Calculated properties

r2SCAN+SOC gives conduction-band electrons in PrKS2 (R-3m) a Seebeck coefficient (1e+18 cm⁻³ doping, 900 K) of -683 μV/K, a Seebeck coefficient (1e+19 cm⁻³ doping, 900 K) of -485 μV/K, a Seebeck coefficient (1e+20 cm⁻³ doping, 900 K) of -290 μV/K and a Seebeck coefficient (1e+21 cm⁻³ doping, 900 K) of -120 μV/K.
r2SCAN+SOC predicts that hole carriers in PtZnSr3O6 (R-3c) has a Seebeck coefficient (1e+18 cm⁻³ doping, 900 K) of 785 μV/K, a Seebeck coefficient (1e+19 cm⁻³ doping, 900 K) of 586 μV/K, a Seebeck coefficient (1e+20 cm⁻³ doping, 900 K) of 388 μV/K and a Seebeck coefficient (1e+21 cm⁻³ doping, 900 K) of 184 μV/K.
HSE06+SOC gives holes in LaYZn2As2O2 (P4mm) a Seebeck coefficient (1e+18 cm⁻³ doping, 900 K) of 681 μV/K, a Seebeck coefficient (1e+19 cm⁻³ doping, 900 K) of 483 μV/K, a Seebeck coefficient (1e+20 cm⁻³ doping, 900 K) of 291 μV/K and a Seebeck coefficient (1e+21 cm⁻³ doping, 900 K) of 118 μV/K.
r2SCAN+SOC predicts that electrons in LaOS (Cmce) has a Seebeck coefficient (1e+18 cm⁻³ doping, 900 K) of -795 μV/K, a Seebeck coefficient (1e+19 cm⁻³ doping, 900 K) of -596 μV/K, a Seebeck coefficient (1e+20 cm⁻³ doping, 900 K) of -398 μV/K and a Seebeck coefficient (1e+21 cm⁻³ doping, 900 K) of -198 μV/K.